Calculated properties

When Hf2Se5 (space group P2_1/m) is calculated with r2SCAN+rVV10, the formation energy is -1.33 eV per atom.